Sc3Pd2Al3Si [P-62m] / DFT (r2SCAN) / density of states at the Fermi level 0.33 per eV per atom
HfGe [P6_3/mmc] / DFT (r2SCAN) / density of states at the Fermi level 0.12 per eV per atom
Pd8AuP2 [C2/m] / DFT (r2SCAN) / density of states at the Fermi level 0.44 per eV per atom
VCrZn4 [F-43m] / DFT (r2SCAN) / density of states at the Fermi level 0.47 per eV per atom
Pd2CuBi [P4/mmm] / DFT (r2SCAN) / density of states at the Fermi level 0.33 per eV per atom
SrLaPd2P2 [P6_3/mmc] / DFT (r2SCAN) / density of states at the Fermi level 0.22 per eV per atom
Sr3Tl5 [Cmcm] / DFT (r2SCAN) / density of states at the Fermi level 0.50 per eV per atom
Sc2TiCo2 [Immm] / DFT (r2SCAN) / density of states at the Fermi level 0.61 per eV per atom
InHfTe2 [P-3m1] / r2SCAN+rVV10 / density of states at the Fermi level 0.36 per eV per atom
Co2ZrAl [Fm-3m] / DFT (r2SCAN) / density of states at the Fermi level 0.24 per eV per atom
Mn2Pt5Al [Pbam] / DFT (r2SCAN) / density of states at the Fermi level 0.32 per eV per atom
CaRhAl5 [P4/mmm] / DFT (r2SCAN) / density of states at the Fermi level 0.30 per eV per atom
Mn2Ir5GaB2 [P4/mbm] / DFT (r2SCAN) / density of states at the Fermi level 0.23 per eV per atom
MnPt7Sb2 [I4/mmm] / DFT (r2SCAN) / density of states at the Fermi level 0.44 per eV per atom
Sc2Mg2Ag3 [R-3m] / DFT (r2SCAN) / density of states at the Fermi level 0.49 per eV per atom
Sr4Zn3Si5 [P-6m2] / DFT (r2SCAN) / density of states at the Fermi level 0.30 per eV per atom
LaRhAuAl2 [P4/nmm] / DFT (r2SCAN) / density of states at the Fermi level 0.50 per eV per atom
Mg4PdGa2 [Cmmm] / DFT (r2SCAN) / density of states at the Fermi level 0.26 per eV per atom
NbS [Cm] / DFT (r2SCAN) / density of states at the Fermi level 0.18 per eV per atom
Pd8Ge2Si [C2/m] / DFT (r2SCAN) / density of states at the Fermi level 0.33 per eV per atom
ScCu5Zn2 [P4/mmm] / DFT (r2SCAN) / density of states at the Fermi level 0.42 per eV per atom
MnAuAl [P4/mmm] / DFT (r2SCAN) / density of states at the Fermi level 0.34 per eV per atom
BaCa4Ag2 [P2_1/m] / DFT (r2SCAN) / density of states at the Fermi level 0.85 per eV per atom
Hf4Co [I4/m] / DFT (r2SCAN) / density of states at the Fermi level 0.98 per eV per atom
Ba3Pd2Ag2Zn4 [P-3m1] / DFT (r2SCAN) / density of states at the Fermi level 0.34 per eV per atom
Pr5GeSi2 [I4/mcm] / DFT (r2SCAN) / density of states at the Fermi level 0.62 per eV per atom
ScTaFe2 [P4/mmm] / DFT (r2SCAN) / density of states at the Fermi level 0.31 per eV per atom
Sc6Co5Ni [Cmmm] / DFT (r2SCAN) / density of states at the Fermi level 0.35 per eV per atom
CaAcZn2 [Fm-3m] / DFT (r2SCAN) / density of states at the Fermi level 0.63 per eV per atom
Rb2HgBr [Cmcm] / r2SCAN+rVV10 / density of states at the Fermi level 0.42 per eV per atom
YMgGa3 [Cmcm] / DFT (r2SCAN) / density of states at the Fermi level 0.37 per eV per atom
LaCu6Al6 [Immm] / DFT (r2SCAN) / density of states at the Fermi level 0.25 per eV per atom